| Formula | Space group | Theory | Remark | Result |
|---|---|---|---|---|
| CdSiN2 | Pna2_1 | HSE06 | - | unit cell volume 188.8 Å³; number of atoms in the cell 16 |
| ScAl2N3 | Cm | PBEsol | - | unit cell volume (24 atoms) 279.4 Å³ |
| RuMnO4 | C2/m | PBE+U | - | unit cell volume 689.3 Å³; number of formula units Z 8 |
| Cs3K2AgSb2 | R-3m | PBEsol | - | unit cell volume (hexagonal axes) 964.4 Å³; number of formula units Z 3 |
| Pd2AlSn3 | Pn-3m | r2SCAN | - | unit cell volume 255.0 Å³; number of atoms in the cell 12; volume per atom 21.25 Å³ |
| cubic caesium lead bromide | - | PBE | - | unit cell volume 216.8 Å³; number of formula units Z 1; volume per atom 43.36 Å³ |
| Al3BP4 | P-43m | PBEsol+D3 | - | unit cell volume (Z = 1) 144.0 Å³ |
| Cd4ZnS3Se2 | Cm | PET-OMat-S (machine-learned potential) | - | unit cell volume 524.3 Å³; number of atoms in the cell 20 |
| Ba5PtAs3 | P6_3/mcm | r2SCAN | - | unit cell volume (Z = 2) 635.4 Å³; volume per atom 35.30 Å³ |
| VCrC | P4/nmm | r2SCAN | - | unit cell volume 62.04 Å³; number of atoms in the cell 6 |
| LuPO4 (lutetium(III) phosphate) | P2_1/c | MACE-MPA-0 (machine-learned potential) | - | unit cell volume (24 atoms) 266.3 Å³ |
| CdGaSbTe | R3m | LDA | - | unit cell volume (hexagonal axes) 362.4 Å³; number of formula units Z 3 |
| Ba4Ir2O9 | P-3m1 | PBEsol | - | unit cell volume (15 atoms) 234.4 Å³ |
| InAl5P2As4 | Cm | PET-MAD-S 1.6 (machine-learned potential) | - | unit cell volume (24 atoms) 550.5 Å³; volume per atom 22.94 Å³ |
| Pt4Au5 | I4/mmm | r2SCAN | - | unit cell volume (Z = 2) 296.1 Å³ |
| Mn4GeC2As | P-6m2 | HSEsol | doubtful | unit cell volume (Z = 1) 96.63 Å³ |